Computed values

formula & functional & result \\
\hline
rhombohedral MoS$_{2}$ (0001)/tetragonal CuAlS$_{2}$ (101) & r²SCAN+rVV10 with HSE06 band edges & barrier height for holes going from MoS$_{2}$ to CuAlS$_{2}$ 0.29 eV; barrier height for electrons going from CuAlS$_{2}$ to MoS$_{2}$ -1.43 eV \\
monoclinic SrNb$_{2}$O$_{6}$ (010)/tetragonal CuGaSe$_{2}$ (110) & r²SCAN+rVV10 with HSE06 band edges & barrier height for holes going from SrNb$_{2}$O$_{6}$ to CuGaSe$_{2}$ -2.97 eV; barrier height for electrons going from CuGaSe$_{2}$ to SrNb$_{2}$O$_{6}$ 0.174 eV \\
Fm-3m PbS(100) on Cmcm CaSO4(010) & r²SCAN+rVV10 with HSE06 band edges & barrier height for holes going from PbS to CaSO$_{4}$ 3.91 eV; barrier height for electrons going from CaSO$_{4}$ to PbS -3.86 eV \\
monoclinic Nb$_{2}$O$_{5}$ (100)/orthorhombic YScO$_{3}$ (110) & r²SCAN+rVV10 with HSE06 band edges & barrier height for holes going from Nb$_{2}$O$_{5}$ to YScO$_{3}$ -0.85 eV; barrier height for electrons going from YScO$_{3}$ to Nb$_{2}$O$_{5}$ -3.04 eV \\